First-principles data

[r²SCAN] AgAsS2 in R-3: band gap's slope at 300 K = -0.61 meV/K, band gap's zero point shift = -148 meV, band gap's shift at 300 K = -272 meV, band gap's change from 0 to 300 K = -124 meV, mean electronic permittivity = 7.70
[r²SCAN] delafossite copper aluminum dioxide in R-3m: band gap's slope at 300 K (by thermal expansion) = -0.03 meV/K, band gap's zero point shift (by thermal expansion) = -35 meV, band gap's shift at 300 K (by thermal expansion) = -35 meV
[r²SCAN] InGe2TaO8 in I-4m2: band gap's slope at 300 K (by thermal expansion) = -0.09 meV/K, band gap's zero point shift (by thermal expansion) = -60 meV, band gap's shift at 300 K (by thermal expansion) = -73 meV
[r²SCAN] BaSi6N8 in Imm2: band gap's slope at 300 K = -0.55 meV/K, band gap's zero point shift = -485 meV, band gap's shift at 300 K = -571 meV, band gap's change from 0 to 300 K = -86 meV, mean electronic permittivity = 4.40
[r²SCAN] 2H-molybdenum sulfoselenide in P6_3mc: band gap's slope at 300 K (by vibrations at a fixed lattice) = -0.17 meV/K, band gap's zero point shift (by vibrations at a fixed lattice) = -34 meV, band gap's shift at 300 K (by vibrations at a fixed lattice) = -64 meV
[r²SCAN] Ga7ScN8 in Cm: band gap's slope at 300 K (by vibrations at a fixed lattice) = -0.35 meV/K, band gap's zero point shift (by vibrations at a fixed lattice) = -211 meV, band gap's shift at 300 K (by vibrations at a fixed lattice) = -270 meV
[r²SCAN] alpha-aluminum(III) oxide: band gap's slope at 300 K = -0.78 meV/K, band gap's zero point shift = -838 meV, band gap's shift at 300 K = -933 meV, band gap's change from 0 to 300 K = -95 meV, mean electronic permittivity = 3.10; vs experimental value: electronic permittivity 3.1 (single crystal, 300 K)
[r²SCAN] anhydrite (anhydrous calcium sulfate) in Cmcm: band gap's slope at 300 K (by thermal expansion) = -0.25 meV/K, band gap's zero point shift (by thermal expansion) = -56 meV, band gap's shift at 300 K (by thermal expansion) = -106 meV